Calculated properties

We ran r²SCAN on MgTbB5O10 (No. 14) and found that its share of the positive part of the expansion at 300 K that modes with a negative Grüneisen parameter cancel, by r2SCAN is 0.00 %, its mean linear thermal expansion at 300 K in the full quasi-harmonic approximation by r2SCAN is 5.3 10⁻⁶/K, its highest thermal expansion in any direction at 300 K by r2SCAN is 6.2 10⁻⁶/K, its lowest thermal expansion in any direction at 300 K by r2SCAN is 4.0 10⁻⁶/K and its thermal expansion along the least expanding axis at 300 K by r2SCAN is 4.0 10⁻⁶/K.